Calculated properties

* Bi2SnTe4 [R-3m, rhombohedral], at 300 K: r2SCAN+rVV10 50% thermal conductivity accumulation frequency 27 cm-1, 90% thermal conductivity accumulation frequency 90 cm-1
* Tl4MoS4 [P-43m, cubic]: AM05 (remark: doubtful) maximum local spin moment 0.000 μB
* Ag3Mg2SbO6 [P3112]: DFT-r2SCAN square root of the per-axis mean-square displacement (MSD) of Ag at 0 K 0.042 Å, square root of the per-axis mean-square displacement (MSD) of Mg at 0 K 0.050 Å, square root of the per-axis mean-square displacement (MSD) of Sb at 0 K 0.029 Å, square root of the per-axis mean-square displacement (MSD) of O at 0 K 0.052 Å
* FeAlGe [P4/nmm, tetragonal], +4.5% shear strain between [110] and [001]: PBEsol+DMFT largest local d moment surviving at long times in the paramagnet 0.241 μB, largest equal-time local magnetic moment of any d shell 1.659 μB, quasiparticle mass enhancement 1.332
* Sr4GdBiO8 [P2/m]: r2SCAN shifted to the HSE06 gap calculated absorption threshold measured from the band-gap energy 0.13 eV, threshold energy for direct absorption of 10 per micrometer 1.79 eV, direct contribution to the absorption coefficient at 589 nm 5.5 per μm, ideal solar conversion efficiency of a 0.5 micron thick PV cell without phonon-assisted absorption 29.4 %
* La3GdO [Pm-3m, cubic]: DFT-r2SCAN density ρ 6.94 g/cm^3, cohesive energy per atom 4.96 eV per atom, electronic density of states at the Fermi level N(E_F) 0.79 per eV per atom
* SrYPt2As2 [P63/mmc, hexagonal]: DFT-r2SCAN mean atoms-in-molecules (AIM) basin volume for Sr 18.7 Å³, mean atoms-in-molecules (AIM) basin volume for Y 14.8 Å³, mean atoms-in-molecules (AIM) basin volume for Pt 26.3 Å³, mean atoms-in-molecules (AIM) basin volume for As 22.9 Å³
* CuIrS2 [R-3m]: r2SCAN shifted to the HSE06 gap ordinary index n_o at 589 nm (E ⊥ c) 3.47, RI at 589 nm (along c) 3.56
* Ba3LaO4 [C2/m], -1.5% biaxial strain in the (001) plane: DFT-r2SCAN atomic volume 19.6 Å³ per atom
* Ta3Nb4W4 [C2/m, monoclinic]: DFT-r2SCAN elastic constant C44 71.2 GPa, elastic constant C55 77.0 GPa, elastic constant C66 60.1 GPa, elastic constant C15 6.6 GPa, elastic constant C25 -16.2 GPa, elastic constant C35 5.7 GPa
* WNiP [P-62m, hexagonal]: rSCAN calculated band gap 0.00 eV
* ZnBeS2 [Pna21]: DFT-r2SCAN a-axis hole mass m_h,a 0.88 m0, effective mass of holes in the b direction 0.95 m0, c-axis hole effective mass 1.6 m0
* SnZrSi2O7 [C2, monoclinic]: DFT-HSE06 lowest optical phonon frequency at Γ (imaginary shown as negative) 39.48 cm-1
* KCuF5 [Immm, orthorhombic]: DFT-r2SCAN closest Cu–F contact distance 1.76 Å, closest K–F contact distance 2.84 Å
* Zn2GeO4 [I41/amd, tetragonal], Sn_Ge, 1 in 4: DD-PBE0 (remark: doubtful) calculated max. energy gap near E_F 3.398 eV; vs experiment: undoped Zn2GeO4 (R-3): band gap 4.68 eV
* Sr2CoMnSi2O10 [P-1, triclinic]: DFT-HSE06 calculated band gap 1.87 eV